1. C4H6MnN6O3 in P21/c: r2SCAN+rVV10 Curie Weiss temperature -11 K